DFT results

A Sn substitutional on Sb in MgAgSb (magnesium silver antimonide) (I-4c2) (growth conditions most conducive to defect formation) was studied in r2SCAN with HSE06 band edges, where its defect formation energy at mid-gap equals 0.70 eV. Within r2SCAN with HSE06 band edges, La on Sr's site in Sr2CaMoO6 (P21/c) (in the growth that favours it most) (remark: further charges may be stable; Its formation energy is below zero at every Fermi level, so either the crystal takes up this defect in bulk, or a competing phase that would limit it isn't listed) is found to have a defect formation energy at mid-gap of -1.48 eV. Nd on Mg's site in Mg2PN3 (Cmc21) (in the growth that favours it most) was studied in r2SCAN with HSE06 band edges, where its defect formation energy at mid-gap equals 2.38 eV. Within r2SCAN+rVV10 with HSE06 band edges, a B substitutional on Si in AgAlSiSe4 (I-4) (growth conditions most conducive to defect formation) is found to have a defect formation energy at mid-gap of 0.04 eV. A Li substitutional on Sr in SrCaTeSe (R3m) (growth conditions most conducive to defect formation) was studied in r2SCAN+rVV10 with HSE06 band edges (remark: further charges may be stable), where its defect formation energy at mid-gap equals 0.19 eV. Within r2SCAN with HSE06 band edges, interstitial O in rutile SnO2 (P42/mnm) (in the growth that favours it most) is found to have a defect formation energy at mid-gap of 3.71 eV. Within r2SCAN with HSE06 band edges, a Pm substitutional on Cu in Cu2ZnSiTeS3 (Cm) (growth conditions most conducive to defect formation) (remark: further charges may be stable) is found to have a defect formation energy at mid-gap of 3.48 eV. Interstitial H in LaCuOSe (P4/nmm) (in the growth that favours it most) was studied in r2SCAN with HSE06 band edges (remark: further charges may be stable), where its defect formation energy at mid-gap equals 1.94 eV. Within r2SCAN with HSE06 band edges, a Si substitutional on P in BaGe2P2 (P4_2mc) (growth conditions most conducive to defect formation) is found to have a defect formation energy at mid-gap of 1.80 eV. Within r2SCAN+rVV10 with HSE06 band edges, Ga on Ge's site in Sc2GeSe4 (Fd-3m) (in the growth that favours it most) is found to have a defect formation energy at mid-gap of 0.25 eV. A H interstitial in luzonite-type InGa3P4 (growth conditions most conducive to defect formation) was studied in r2SCAN with HSE06 band edges, where its defect formation energy at mid-gap equals 2.07 eV. A Nd substitutional on Cu in Cu2Al2SeS3 (C2) (growth conditions most conducive to defect formation) was studied in r2SCAN with HSE06 band edges, where its defect formation energy at mid-gap equals 3.52 eV.